Simulation summary

When MnCrVO4 (Imma) is calculated with r²SCAN+U shifted to the HSE06 gap, the refractive index in the long-wavelength limit is 2.11, the ε_∞ is 4.45, the refractive index at a wavelength of 589 nm is 2.19, the static electronic birefringence is 0.111, the optical anisotropy Δn (589 nm) is 0.185 and the Abbe number is 13.

We ran r²SCAN shifted to the HSE06 gap with spin–orbit coupling on Na4OAt2 (I4/mmm) and found that its refractive index in the long-wavelength limit is 1.94, its ε_∞ is 3.77, its refractive index at a wavelength of 589 nm is 2.03, its static electronic birefringence is 0.002, its optical anisotropy Δn (589 nm) is 0.003 and its Abbe number is 12.

We ran r²SCAN+rVV10 shifted to the HSE06 gap on C14H8Cl2 (P-1) and found that its refractive index in the long-wavelength limit is 2.06, its ε_∞ is 4.24, its refractive index at a wavelength of 589 nm is 2.30, its static electronic birefringence is 0.712, its optical anisotropy Δn (589 nm) is 0.860 and its energy at which direct absorption first reaches 1 per micrometre is 2.35 eV.

When Fe2O9S2 (C2/m) is calculated with r²SCAN+U shifted to the HSE06 gap, the refractive index in the long-wavelength limit is 1.83, the ε_∞ is 3.35, the refractive index at a wavelength of 589 nm is 1.89, the static electronic birefringence is 0.055, the optical anisotropy Δn (589 nm) is 0.065 and the Abbe number is 19.

We ran r²SCAN+U shifted to the HSE06 gap on LiPdCrO4 (Imma) and found that its refractive index in the long-wavelength limit is 2.42, its ε_∞ is 5.84, its refractive index at a wavelength of 589 nm is 2.61, its static electronic birefringence is 0.155, its optical anisotropy Δn (589 nm) is 0.194 and its energy at which direct absorption first reaches 1 per micrometre is 2.77 eV.

We ran r²SCAN+rVV10 shifted to the HSE06 gap on SnDyCsBr6 (P312) and found that its refractive index in the long-wavelength limit is 1.87, its ε_∞ is 3.50, its refractive index at a wavelength of 589 nm is 1.94, its static electronic birefringence is 0.048, its optical anisotropy Δn (589 nm) is 0.064 and its Abbe number is 17.

We ran r²SCAN+U shifted to the HSE06 gap on graftonite iron(II) orthophosphate (P2_1/c) and found that its refractive index in the long-wavelength limit is 1.75, its ε_∞ is 3.05, its refractive index at a wavelength of 589 nm is 1.77, its static electronic birefringence is 0.011, its optical anisotropy Δn (589 nm) is 0.012 and its Abbe number is 48. When Fe3(PO4)2 (sarcopside, P21/c) is measured, the refractive index is 1.675 (at 589 nm, least principal value, natural mineral).

We ran r²SCAN+rVV10 shifted to the HSE06 gap on Au2BaSiSeS3 (P1) and found that its refractive index in the long-wavelength limit is 2.52, its ε_∞ is 6.37, its refractive index at a wavelength of 589 nm is 2.72, its static electronic birefringence is 0.138, its optical anisotropy Δn (589 nm) is 0.113 and its energy at which direct absorption first reaches 1 per micrometre is 2.72 eV.

When MgMnBr6 (P-31m) is calculated with r²SCAN+U+rVV10 shifted to the HSE06 gap, the refractive index in the long-wavelength limit is 2.41, the ε_∞ is 5.81, the refractive index at a wavelength of 589 nm is 1.82, the static electronic birefringence is 0.062, the optical anisotropy Δn (589 nm) is 0.707 and the energy at which direct absorption first reaches 1 per micrometre is 1.37 eV.

When LaFrS2 (P6_3/mmc) is calculated with r²SCAN+rVV10 shifted to the HSE06 gap, the refractive index in the long-wavelength limit is 2.17, the ε_∞ is 4.69, the refractive index at a wavelength of 589 nm is 2.27, the static electronic birefringence is 0.061, the optical anisotropy Δn (589 nm) is 0.071 and the Abbe number is 15.

We ran r²SCAN+U+rVV10 shifted to the HSE06 gap on MnRbBr2Cl (R-3m) and found that its refractive index in the long-wavelength limit is 1.81, its ε_∞ is 3.27, its refractive index at a wavelength of 589 nm is 1.85, its static electronic birefringence is 0.009, its optical anisotropy Δn (589 nm) is 0.009 and its Abbe number is 32.

We ran r²SCAN shifted to the HSE06 gap on Nd3Si2S8Br (C2/c) and found that its refractive index in the long-wavelength limit is 2.38, its ε_∞ is 5.65, its refractive index at a wavelength of 589 nm is 2.49, its static electronic birefringence is 0.028, its optical anisotropy Δn (589 nm) is 0.035 and its Abbe number is 17.

When N2H8InF5 (C2/c) is calculated with r²SCAN+rVV10 shifted to the HSE06 gap, the refractive index in the long-wavelength limit is 1.43, the ε_∞ is 2.05, the refractive index at a wavelength of 589 nm is 1.44, the static electronic birefringence is 0.017, the optical anisotropy Δn (589 nm) is 0.017 and the Abbe number is 87.

We ran r²SCAN shifted to the HSE06 gap on antimonic oxide (Sb2O5) (Cmcm) and found that its refractive index in the long-wavelength limit is 1.90, its ε_∞ is 3.63, its refractive index at a wavelength of 589 nm is 1.97, its static electronic birefringence is 0.073, its optical anisotropy Δn (589 nm) is 0.139 and its energy at which direct absorption first reaches 1 per micrometre is 3.37 eV. When Sb2O5 (phase not stated) is measured, the refractive index is 2 (mean index).

We ran r²SCAN+U shifted to the HSE06 gap on VMg3K4F12 (Im-3m) and found that its refractive index in the long-wavelength limit is 1.44, its ε_∞ is 2.07, its refractive index at a wavelength of 589 nm is 1.45, its Abbe number is 110, its energy at which direct absorption first reaches 1 per micrometre is 7.41 eV and its calculated blueshift of the absorption onset from the bandgap is 3.25 eV.

When ScBi2Tl3Te6 (C2/m) is calculated with r²SCAN shifted to the HSE06 gap with spin–orbit coupling, the refractive index in the long-wavelength limit is 4.61, the ε_∞ is 21.2, the refractive index at a wavelength of 589 nm is 4.39, the static electronic birefringence is 0.055, the optical anisotropy Δn (589 nm) is 0.494 and the energy at which direct absorption first reaches 1 per micrometre is 0.66 eV.